Within r²SCAN, monoclinic Ag2ZnGeS4 [Pc] (on the lattice of Ag2ZnSiS4) (remark: without LO-TO splitting) is found to have a highest zone-center phonon of 400 cm⁻¹.
Within r2SCAN+rVV10, tetragonal FrNa2TaSe4 [I-42m] is found to have an energy above hull of 30 meV/atom, a density of 4.80 g/cm³ and a formation energy with spin-orbit coupling of -1.196 eV/atom.
Within r²SCAN, orthorhombic La3Co2Sn7 [Cmmm] is found to have a bulk modulus of 71 GPa.
triclinic TlPbCuAs2S5 [P-1] was studied in r²SCAN, where its electrons per atom (filled shells, Tl 6s) equals 1.9, its band centre from the valence band top (filled shells, Tl 6s) equals -4.61 eV, its electrons per atom (filled shells, Tl 6p) equals 0.9, its electrons per atom (filled shells, Pb 6s) equals 1.9, its band centre from the valence band top (filled shells, Pb 6s) equals -7.19 eV and its electrons per atom (filled shells, Pb 6p) equals 1.5.
Within r²SCAN, Ti on Zr's site in amorphous Zr2Al2O7 (mean over sites) (remark: the same calculation in HSE06 failed its lab check; a learned potential made the glass) is found to have a transition level above valence band (+1/0) of 0.09 eV, a transition level above valence band (0/-1) of 3.11 eV and a transition level above valence band (-1/-2) of 4.08 eV.
Within PET-OMat-S (machine-learned potential), trigonal MgLaNi2Sb2 [P-3m1] is found to have an elastic constant C44 of 35.23 GPa, a Poisson's ratio (Hill average) of 0.301, a longitudinal speed of sound in a polycrystal of 4.393 km/s, a transverse speed of sound in a polycrystal of 2.343 km/s and an elastic Debye temperature of 285.5 K.
monoclinic Zn2Ti3O8 [C2/m] was studied in HSE, where its electronic permittivity equals 4.60, its refractive index equals 2.15, its birefringence equals 0.344, its reflectance below the gap equals 0.133 and its electronic polarisability equals 18.8 Å³ per formula unit.
monoclinic TaNb3S8 [C2/m] was studied in GFN1-xTB (tight binding), where its lowest optical phonon at the zone centre (negative if imaginary) equals -41.88 cm⁻¹.
rhombohedral AlBN2 [R3m] (on the lattice of GaBN2) was studied in r²SCAN, where its electron effective mass equals 0.43 electron masses.
orthorhombic PbCdSe2 [Pmc21] was studied in AM05, where its electron effective mass equals 0.53 electron masses.
a film of cubic potassium hexachloroplatinate (111) on cubic SnF3(111) was studied in r2SCAN+rVV10 with HSE06 band edges, where its valence offset (film less substrate) equals -0.484 eV and its conduction offset (film less substrate) equals -1.53 eV.
Within HSE, the (11-20) surface of Be2HgZnTe4 [P3m1] (8.3 Å film) is found to have a calculated band gap of 2.5 eV.